Calculations on LiTl2LuF6 [Fm-3m] with DD-RSH-CAM with spin-orbit coupling yield a theoretical band gap of 7.01 eV.